We ran r2SCAN+rVV10 on HgCdMgTe$_3$ [P3m1] and found that its volume of the conventional unit cell is 206.2 Å³ and its number of formula units Z is 1.
When V2Ag2C [R-3m] is calculated with GGA-PBEsol, the volume of the conventional unit cell (hexagonal axes) is 197.4 Å³ and the number of atoms in the cell is 15.
We ran HSE on Mn$_2$TaB [Cmcm] and found that its volume of the conventional unit cell is 172.3 Å³ and its number of formula units Z is 4.
When AgPtZrMg [F$\bar{4}$3m] is calculated with mBEEF, the volume of the conventional unit cell (Z = 4) is 282.8 Å³ and the volume per atom is 17.67 Å³.